Simulation summary

[r2SCAN meta-GGA] CoHfInRh [F-43m]: E above hull = 0.0 meV atom⁻¹, cohesive energy (E_coh) = 5.32 eV per atom, density of states at the Fermi level = 0.29 per eV per atom, unenhanced Sommerfeld coefficient γ = 2.76 mJ/(mol K²), ρ = 11.75 g cm⁻³, formation energy with SOC = -0.591 eV per atom
[r2SCAN, harmonic] Al3La12N6Th [P4/mmm]: ratio of the frequencies just above and just below the lowest phonon gap in r2SCAN (1 for a gapless spectrum) = 1.14, ZPVE (r²SCAN) = 29.5 meV atom⁻¹, vibrational entropy S_vib at 298 K (r2SCAN) = 814 J/(mol K)
[r2SCAN+DMFT at 600 K with a fixed double counting] Al12FeMn [Amm2]: spectral weight on magnetic ions normalised to the total at the poorer edge of the DMFT energy gap, assigned 0 if there is no gap or a broad band sets it = 0.00 %, electronic heat capacity coefficient by DMFT = 10.1 mJ/(mol K²)
[PBEsol+DMFT] BaNiLiGa [R3m]: Sommerfeld coefficient γ = 10.004 mJ/(mol K²)
[r2SCAN+rVV10] As4CePaSr2 [P2/m]: E above hull = 11 meV atom⁻¹, cohesive energy (E_coh) = 4.91 eV per atom, density of states at the Fermi level = 0.26 per eV per atom, unenhanced Sommerfeld coefficient γ = 4.88 mJ/(mol K²), ρ = 6.19 g cm⁻³, formation energy with SOC = -1.499 eV per atom
[PBEsol+DMFT] Co2Ni2PdPt5 [P2/m]: Sommerfeld coefficient γ = 114.0 mJ/(mol K²)
[r2SCAN+rVV10] Cl7Dy2Rb [Pnma]: S_vib(50 K) = 62 J/(mol K), S_vib(100 K) = 152 J/(mol K), S_vib(200 K) = 289 J/(mol K), S_vib(298 K) = 381 J/(mol K), S_vib(600 K) = 550 J/(mol K), S_vib(1000 K) = 677 J/(mol K)
[PBEsol+DMFT] CoCu [P-3m1]: Sommerfeld coefficient γ = 16.782 mJ/(mol K²)
[PET-OMAD-S (machine-learned potential)] La3P4Y [Pm-3m]: mean linear expansion coefficient α at 300 K = 7.018 ppm/°C, average Grüneisen parameter at 300 K = 1.154, molar heat capacity at constant pressure and 300 K = 191.68 J/(mol K), third-law entropy at 298.15 K = 291.92 J/(mol K)
[r2SCAN meta-GGA] Ta6Mo5Pd [Immm]: E above hull = 7 meV atom⁻¹, cohesive energy (E_coh) = 6.89 eV per atom, density of states at the Fermi level = 0.44 per eV per atom, unenhanced Sommerfeld coefficient γ = 12.5 mJ/(mol K²), ρ = 13.94 g cm⁻³, formation energy with SOC = -0.227 eV per atom
[r2SCAN meta-GGA] Ni2SiY2 [Immm]: E above hull = 9 meV atom⁻¹, cohesive energy (E_coh) = 5.09 eV per atom, density of states at the Fermi level = 0.69 per eV per atom, unenhanced Sommerfeld coefficient γ = 8.15 mJ/(mol K²), ρ = 6.04 g cm⁻³
[r2SCAN meta-GGA] Ni3Pt4Si [I4/mmm]: E above hull = 74 meV atom⁻¹, cohesive energy (E_coh) = 5.45 eV per atom, density of states at the Fermi level = 1.00 per eV per atom, unenhanced Sommerfeld coefficient γ = 18.88 mJ/(mol K²), ρ = 15.53 g cm⁻³, formation energy with SOC = -0.271 eV per atom